Calculated properties

rhombohedral Sc2S3 (discandium trisulfide) (R-3) by r2SCAN → vibrational entropy (50 K) 7.0 J/(mol K), vibrational entropy (100 K) 32.0 J/(mol K), vibrational entropy (200 K) 88.0 J/(mol K), vibrational entropy (298 K) 130.0 J/(mol K), vibrational entropy (600 K) 212.5 J/(mol K), vibrational entropy (1000 K) 275.0 J/(mol K) [measured: Sc2S3 (Fddd): standard entropy 29.5 cal/(mol K) (298 K)]
tetragonal ScV2Al4 (I4/mmm) by r2SCAN → energy above hull 0.0 meV/atom, cohesive energy 4.41 eV/atom, states at Fermi level 0.36 per eV per atom, unenhanced Sommerfeld coefficient 5.95 mJ/(mol K²), density 3.73 g/cm³